First-principles data

Chevrel-phase TlMo$_6$Se$_8$ | r2SCAN meta-GGA | mean imaginary dielectric constant ε₂ due to interband transitions at wavelengths of 800 to 2500 nm: 8.3
Mg$_2$Pd$_3$Hg intermetallic [#65] | r2SCAN meta-GGA | mean imaginary dielectric constant ε₂ due to interband transitions at wavelengths of 800 to 2500 nm: 33
SrTiPt$_2$Zn intermetallic [#119] | r2SCAN meta-GGA | mean imaginary dielectric constant ε₂ due to interband transitions at wavelengths of 800 to 2500 nm: 28
ReGe2 [C2/m] | r2SCAN meta-GGA | mean imaginary dielectric constant ε₂ due to interband transitions at wavelengths of 800 to 2500 nm: 17
Pd$_9$Ga$_2$Sn intermetallic [#123] | r2SCAN meta-GGA | mean imaginary dielectric constant ε₂ due to interband transitions at wavelengths of 800 to 2500 nm: 28
TaVRu intermetallic [#129] | r2SCAN meta-GGA | mean imaginary dielectric constant ε₂ due to interband transitions at wavelengths of 800 to 2500 nm: 47
LaRh6SiSb3 [P-6m2] | r2SCAN meta-GGA | mean imaginary dielectric constant ε₂ due to interband transitions at wavelengths of 800 to 2500 nm: 23
ZrNi3Si2 [P6/mmm] | r2SCAN meta-GGA | mean imaginary dielectric constant ε₂ due to interband transitions at wavelengths of 800 to 2500 nm: 27
BaIn$_3$Al intermetallic [#107] | r2SCAN meta-GGA | mean imaginary dielectric constant ε₂ due to interband transitions at wavelengths of 800 to 2500 nm: 28
ZrTi$_2$Te (zirconium titanium telluride) [#63] | r2SCAN meta-GGA | mean imaginary dielectric constant ε₂ due to interband transitions at wavelengths of 800 to 2500 nm: 43
Zr3Cu4Ge2 [P-62m] | r2SCAN meta-GGA | mean imaginary dielectric constant ε₂ due to interband transitions at wavelengths of 800 to 2500 nm: 28
ScAu$_2$Al intermetallic [#194] | r2SCAN meta-GGA | mean imaginary dielectric constant ε₂ due to interband transitions at wavelengths of 800 to 2500 nm: 26
Ti$_3$SiC [#63] | r2SCAN meta-GGA | mean imaginary dielectric constant ε₂ due to interband transitions at wavelengths of 800 to 2500 nm: 22
HfNiCuSi2 [I-4m2] | r2SCAN meta-GGA | mean imaginary dielectric constant ε₂ due to interband transitions at wavelengths of 800 to 2500 nm: 27
LaIrCd intermetallic [#63] | r2SCAN meta-GGA | mean imaginary dielectric constant ε₂ due to interband transitions at wavelengths of 800 to 2500 nm: 35
NbNiP$_2$ (niobium nickel phosphide) [#62] | r2SCAN meta-GGA | mean imaginary dielectric constant ε₂ due to interband transitions at wavelengths of 800 to 2500 nm: 35
BaPd$_{12}$Si$_6$ (barium palladium silicide) [#166] | r2SCAN meta-GGA | mean imaginary dielectric constant ε₂ due to interband transitions at wavelengths of 800 to 2500 nm: 32
NbV$_3$Ga$_2$ intermetallic [#12] | r2SCAN meta-GGA | mean imaginary dielectric constant ε₂ due to interband transitions at wavelengths of 800 to 2500 nm: 45
Ti2WGa2 [P4/mbm] | r2SCAN meta-GGA | mean imaginary dielectric constant ε₂ due to interband transitions at wavelengths of 800 to 2500 nm: 26
Sr2AuGaN [P21/m] | r2SCAN meta-GGA | mean imaginary dielectric constant ε₂ due to interband transitions at wavelengths of 800 to 2500 nm: 18
Ba$_2$Ni$_2$Ge$_2$N [#12] | r2SCAN meta-GGA | mean imaginary dielectric constant ε₂ due to interband transitions at wavelengths of 800 to 2500 nm: 28
TaPd$_9$Sn$_2$ intermetallic [#123] | r2SCAN meta-GGA | mean imaginary dielectric constant ε₂ due to interband transitions at wavelengths of 800 to 2500 nm: 42
BaSrAuGe$_3$ (barium strontium gold germanide) [#69] | r2SCAN meta-GGA | mean imaginary dielectric constant ε₂ due to interband transitions at wavelengths of 800 to 2500 nm: 20
NbNi$_4$Al intermetallic [#12] | r2SCAN meta-GGA | mean imaginary dielectric constant ε₂ due to interband transitions at wavelengths of 800 to 2500 nm: 31
TiRh4 [I4/m] | r2SCAN meta-GGA | mean imaginary dielectric constant ε₂ due to interband transitions at wavelengths of 800 to 2500 nm: 94
ScHf$_2$Zr intermetallic [#44] | r2SCAN meta-GGA | mean imaginary dielectric constant ε₂ due to interband transitions at wavelengths of 800 to 2500 nm: 37
Nb2V3Pt [P63/mmc] | r2SCAN meta-GGA | mean imaginary dielectric constant ε₂ due to interband transitions at wavelengths of 800 to 2500 nm: 53
Y$_6$Pt$_2$Te$_3$Se [#12] | r²SCAN+rVV10 | mean imaginary dielectric constant ε₂ due to interband transitions at wavelengths of 800 to 2500 nm: 18
CeGa2Al2 [I4/mmm] | r2SCAN meta-GGA | mean imaginary dielectric constant ε₂ due to interband transitions at wavelengths of 800 to 2500 nm: 38
Zr2Au6In [C2/m] | r2SCAN meta-GGA | mean imaginary dielectric constant ε₂ due to interband transitions at wavelengths of 800 to 2500 nm: 34
La$_2$PS [#123] | r²SCAN+rVV10 | mean imaginary dielectric constant ε₂ due to interband transitions at wavelengths of 800 to 2500 nm: 2.1
HoAuSn intermetallic [#186] | r2SCAN meta-GGA | mean imaginary dielectric constant ε₂ due to interband transitions at wavelengths of 800 to 2500 nm: 12